DFT results

When Ba<sub>Cs</sub> in Cs<sub>3</sub>Al<sub>2</sub>Sb<sub>3</sub> (space group P2<sub>1</sub>/m, no. 11) (site 2e, (x, y, z) = (0.96, 0.25, 0.6), μ limit with the lowest defect E<sub>form</sub>) is calculated with r2SCAN+rVV10 with HSE06 band edges (remark: further charges may be stable), the formation energy with Fermi level at valence band top (charge +1) is -0.19 eV, the formation energy with Fermi level at valence band top (charge 0) is 1.02 eV and the formation energy with Fermi level at valence band top (charge -1) is 2.56 eV. When Ca<sub>3</sub>Mg<sub>3</sub>Ag<sub>5</sub>Au (space group Cm, no. 8) is calculated with PET-OMat-S (machine-learned potential), the volume is 23.0 Å³ per atom. When La<sub>6</sub>Mg<sub>2</sub>CoRu (space group Fm-3m, no. 225) is calculated with r2SCAN, the absorption of a small sphere in water (400 to 700 nm) is 22 μm²/μm³ and the absorption of a small sphere in water (700 to 1350 nm) is 5.8 μm²/μm³. When SrCa2Rh (space group Pnma) is calculated with r2SCAN, the density is 3.56 g/cm³, the energy above competing phases is 34 meV/atom, the cohesive energy is 3.10 eV/atom and the states at Fermi level is 0.57 per eV per atom. We ran HSE06 on BiNi2BP2O10 (space group P21/m) and found that its sizes of the largest moments within atomic spheres (Ni) is 1.74 μB. We ran r2SCAN on Nb<sub>3</sub>S<sub>2</sub> (space group I4/mmm, no. 139) and found that its superconducting temperature at other mu star (0.10) is 2.7 K and its superconducting temperature at other mu star (0.16) is 0.82 K. We ran r2SCAN + SOC on free carriers (electrons) in AgSnSeF (space group P4/nmm, no. 129) (remark: The undoped crystal's own electrons and holes change the coefficient by 10 μV/K or more up to 10¹⁸ per cm³ at 900 K, and the second set's often at heavier doping and lower temperature too. Those values hang on the gap, and on giving electrons and holes the same relaxation time. r2SCAN usually makes a gap too narrow. HSE06 gives these bands a gap of 1.60 eV) and found that its highest power factor over relaxation time (300 K) is 35 ×10¹⁰ W/(m K² s), its highest power factor over relaxation time (600 K) is 82 ×10¹⁰ W/(m K² s) and its highest power factor over relaxation time (900 K) is 120 ×10¹⁰ W/(m K² s). We ran r2SCAN with HSE06 band edges on Mg(Tb) in fergusonite TbTaO4 (under the most favorable growth conditions for the defect) (remark: further charges may be stable) and found that its formation energy with Fermi level in mid gap is 0.61 eV.